{"formula": "C18H18Br2N2O2", "sg": "P-1", "xc": "PET-MAD-S 1.6+D3(BJ) (machine-learned potential)", "cell volume V (42 atoms) [Å³]": 425.8}
{"formula": "LiMnIrO₆", "sg": "P312", "xc": "PET-OMat-S (machine-learned potential)", "cell volume V [Å³]": 100.8, "number of formula units Z": 1}
{"formula": "Hf₂Mo", "sg": "P4/mmm", "xc": "HSE06", "cell volume V (Z = 2) [Å³]": 118.7}
{"formula": "bromoform (CHBr₃)", "sg": "P6₃", "xc": "SevenNet-l3i5+D3(BJ) (machine-learned potential)", "cell volume V [Å³]": 238.5, "number of atoms in the cell": 10}
{"formula": "HfTiNb2Ge8", "sg": "C222", "xc": "PBE", "cell volume V [Å³]": 401.8, "number of formula units Z": 2}
{"formula": "LiNiSbO₄", "sg": "P4₁22", "xc": "r2SCAN+rVV10", "cell volume V (Z = 4) [Å³]": 308.0}
{"formula": "LaMn₁₂Fe", "sg": "Fm-3c", "xc": "PBE", "cell volume V (Z = 8) [Å³]": 1402}
{"formula": "K₂SeBr₆", "sg": "Fm-3m", "xc": "PBE", "cell volume V (Z = 4) [Å³]": 1227}
{"formula": "Na₂AgAsCl₆", "sg": "R3", "xc": "r2SCAN+rVV10", "cell volume V (hexagonal axes) [Å³]": 710.7, "number of formula units Z": 3}
{"formula": "CdB2I8", "sg": "P-3m1", "xc": "PBE+D3(BJ)", "cell volume V (Z = 1) [Å³]": 444.4, "volume per atom [Å³]": 40.40}
{"formula": "CdThBr₆", "sg": "P-31c", "xc": "r2SCAN+D4", "cell volume V [Å³]": 556.3, "number of formula units Z": 2}
{"formula": "TaCuPtPd", "sg": "I-4m2", "xc": "r2SCAN+SOC", "cell volume V [Å³]": 117.6, "number of atoms in the cell": 8}
{"formula": "beta-NaFeO2-type MgSiN₂", "xc": "r2SCAN", "cell volume V [Å³]": 169.1, "number of atoms in the cell": 16, "volume per atom [Å³]": 10.57}
{"formula": "Cu₃GeS₄", "sg": "I-42m", "xc": "r2SCAN", "cell volume V (Z = 2) [Å³]": 287.4, "volume per atom [Å³]": 17.96}
{"formula": "WPd₂", "sg": "Immm", "xc": "r2SCAN", "cell volume V (6 atoms) [Å³]": 88.92}
{"formula": "Zr₃AlO", "sg": "Cmcm", "xc": "HSE06", "cell volume V (20 atoms) [Å³]": 341.3}